At the PET-OMat-S (machine-learned potential) level, Hf2Ni2AlAs (I-42d) shows a unit cell volume of 405.5 Å³ and a number of formula units Z of 4.

At the PET-OMat-S (machine-learned potential) level, TiMnIrSn intermetallic (No. 216) shows a cell volume V of 241.8 Å³, a number of atoms in the cell of 16 and a volume per atom of 15.12 Å³.

According to HSE06, Li2CrBr4 (C2/m) has a unit cell volume of 337.6 Å³, a number of atoms in the cell of 14 and a volume per atom of 24.11 Å³.

According to PBEsol, AuAg₂Sn₂ intermetallic (No. 107) has a volume of the conventional unit cell (Z = 2) of 205.5 Å³ and a volume per atom of 20.55 Å³.

According to r2SCAN, the lutetium bismuth oxide Lu₁₅BiO₂₄ (No. 148) has a cell volume (hexagonal axes, 120 atoms) of 1705 Å³.

At the SevenNet-l3i5 (machine-learned potential) level, fcc Fe (Fm-3m) (remark: not the ground state) shows a unit cell volume (4 atoms) of 42.63 Å³.

At the PBEsol+D3(BJ) level, Cu₃PO₄ (copper(I) phosphate) (No. 215) shows a conventional cell volume of 87.10 Å³ and a number of atoms in the cell of 8.

At the r2SCAN level, the sodium niobium hydride Na₂NbH₆ (No. 189) shows a cell volume V of 84.69 Å³, a number of formula units Z of 1 and a volume per atom of 9.410 Å³.

At the SevenNet-0 (machine-learned potential) level, the indium copper oxide InCuO (No. 28) shows a conventional cell volume (Z = 4) of 208.8 Å³ and a volume per atom of 17.40 Å³.

According to PET-OMat-S (machine-learned potential), Si2CGe (Cm) has a unit cell volume (Z = 4) of 245.9 Å³ and a volume per atom of 15.37 Å³.

According to r2SCAN, the tantalum ruthenium silicide TaRu₂₇Si₂₆ (No. 221) has a cell volume V (Z = 1) of 675.5 Å³ and a volume per atom of 12.51 Å³.

According to HSE06, the barium copper arsenide BaCu₄As₂ (No. 65) has a cell volume V (14 atoms) of 264.3 Å³.

At the OFR2 level, PtSeTe (No. 156) shows a cell volume V (Z = 1) of 67.01 Å³.

At the SevenNet-0 (machine-learned potential) level, Al₂BGaN₄ (No. 156) shows a cell volume V (Z = 1) of 78.02 Å³.

At the r2SCAN level, Sr₅IrAu intermetallic (No. 15) shows a conventional cell volume (Z = 4) of 1211 Å³.

According to PET-OMat-S (machine-learned potential), Ta (Im-3m) has a unit cell volume (2 atoms) of 36.50 Å³.

According to r²SCAN+rVV10, Rb2Cu2ZrTe4 (C222) has a unit cell volume (18 atoms) of 562.0 Å³.

According to vdW-DF2, the hafnium niobium nitride HfNb₅N₆ (No. 187) has a volume of the unit cell of 140.0 Å³, a number of atoms in the cell of 12 and a volume per atom of 11.67 Å³.

At the PBE level, Ge₇Si (No. 215) shows a unit cell volume of 186.5 Å³ and a number of formula units Z of 1.

At the LAK level, the scandium tantalum phosphide ScTaP₂ (No. 166) shows a cell volume V (hexagonal axes, 12 atoms) of 209.6 Å³.

At the LDA level, HgSnBiSb (I212121) shows a volume of the unit cell of 555.6 Å³ and a number of formula units Z of 4.

According to PBEsol, RuNiZnGa (F-43m) has a cell volume V (16 atoms) of 199.9 Å³ and a volume per atom of 12.49 Å³.

At the HSE06 level, La₃Y₃Pd₈ intermetallic (No. 146) shows a unit cell volume (hexagonal axes, Z = 3) of 932.9 Å³ and a volume per atom of 22.21 Å³.

At the HSE06 level, Y₃Ga₂Sn₂ intermetallic (No. 12) shows a cell volume of 346.2 Å³ and a number of atoms in the cell of 14.

At the LDA level, CaZn₄ intermetallic (No. 139) shows a unit cell volume of 170.2 Å³ and a number of atoms in the cell of 10.

According to r2SCAN, Ta2NiB2 (Immm) has a unit cell volume of 109.9 Å³ and a number of formula units Z of 2.

At the r2SCAN level, MgCu₅Al₂ intermetallic (No. 123) shows a cell volume of 103.5 Å³, a number of atoms in the cell of 8 and a volume per atom of 12.94 Å³.

At the PET-OMat-S (machine-learned potential) level, RbFeS2 (C2/c) shows a cell volume V (16 atoms) of 437.4 Å³ and a volume per atom of 27.34 Å³.

At the r2SCAN level, AlCmO₃ (No. 62) shows a cell volume of 212.2 Å³ and a number of atoms in the cell of 20.

According to r2SCAN, Rb2PdSSe (Imm2) has a unit cell volume (10 atoms) of 280.4 Å³ and a volume per atom of 28.04 Å³.

According to HSE06, the rubidium potassium cadmium phosphide Rb₂K₂CdP₂ (No. 166) has a volume of the conventional unit cell (hexagonal axes, Z = 3) of 813.6 Å³.

According to PET-MAD-S 1.6 (machine-learned potential), Mg₅S₂Te₄Zn (No. 156) has a unit-cell volume of 346.8 Å³ and a number of formula units Z of 1.